DFT results

| Formula | Space group | System | Method | Remark | Result |
|---|---|---|---|---|---|
| Y₂Ru₃Al intermetallic | R3̄m, #166 | - | r2SCAN meta-GGA | - | color coordinate L* 81; CIELAB a* 0.00; CIE b* 2; C* (CIELAB color) 2 |
| K2Rh2NpS6 | C2/m | - | r²SCAN shifted to the HSE06 gap | - | computed optical absorption onset relative to Eg 0.18 eV; direct absorption onset at α = 10 μm⁻¹ 2.65 eV; α_dir(589 nm) 0.00 per μm; theoretical maximum power conversion efficiency of a 0.5 μm thick solar cell from direct absorption 15.4 % |
| MgNi6Ga5 | Cmmm | neutral Ga vacancy, site 4j at 0 0.34 0.5, Ga-rich | r2SCAN meta-GGA | ends as Ni on Ga's site beside a vacancy of Ni | unrelaxed formation energy E_f 1.86 eV; change in net magnetic moment 0.0 μ_B |
| barium nickel phosphide BaNi₂P₂ | Fddd, #70 | - | r2SCAN meta-GGA | - | absorption cross section per particle volume (C_abs/V) for a small sphere immersed in water, 400 to 700 nm 30 μm²/μm³; absorption cross section per particle volume (C_abs/V) for a small sphere immersed in water, 700 to 1350 nm 7.4 μm²/μm³ |
| silver scandium uranium sulfide Ag₂Sc₂US₆ | C2/m, #12 | - | r2SCAN meta-GGA | - | effective mass of holes in the b direction 31 m0; hole mass mh at 5 degrees from [101] 37 m0; hole mass mh at 7 degrees from [101̄] 48 m0 |
| yttrium tungsten oxide Y₂WO₆ | P4₂/mnm, #136 | temp. 600 K | r2SCAN meta-GGA | - | a-axis κph within one 100 nm crystallite 3.3 W/mK; lattice thermal conductivity κL of an individual 100 nm crystallite along the b axis 3.3 W/mK; lattice thermal conductivity along the c axis within a single 100 nm grain 2.8 W/mK |
| barium copper oxide BaCu₂O₄ | Fmmm, #69 | - | the Bethe-Salpeter equation (on r²SCAN's bands) | - | Bethe-Salpeter binding energy Eb of the first singlet exciton 1.502 eV; first bright exciton energy above S1 966 meV; E(first non-dark singlet) − E(S1) 966 meV; total oscillator strength of the first bright excitonic transition 0.46 per nm³; polarization-maximized oscillator strength of the lowest bright excitonic transition 1.4 per nm³; exciton singlet–triplet splitting 607.4 meV |
| silver manganese chloride Ag₅MnCl₈ | I4̄, #82 | - | r²SCAN+U+rVV10 | - | ⟨q_Bader⟩(Ag) 0.67 e; ⟨q_Bader⟩(Mn) 1.45 e; ⟨q_Bader⟩(Cl) -0.60 e |
| manganese titanium nitride MnTi₂N₂ | P4/nmm, #129 | double counting: following, bands: r2scan, kelvin: 600 | r²SCAN+DMFT at 600 K, paramagnetic | - | paramagnetic DMFT band gap 0.0 eV |
| uranium nickel germanide UNi₂Ge₂ | I4/mmm, #139 | - | r2SCAN meta-GGA | - | resistivity–mean free path product along the worst axis 30.5 ×10⁻¹⁶ Ω m² |
| cesium oxide CsO₃ | P2₁/c, #14 | - | r2SCAN meta-GGA | - | energy above the convex hull 52 meV/atom; cohesive energy of the solid 2.98 eV atom⁻¹; D_calc 3.67 g/cm^3 |
| Ti in contact with Cd₂SeTe(001) | - | - | r²SCAN with HSE06 band edges | this method failed a lab check: a barrier's change between two contacts on one III–V crystal; this method failed a lab check: a barrier's change between two nitrides or other such compounds on Si or Ge | n-type Schottky barrier height -0.09 eV; p-type Schottky barrier height 1.18 eV |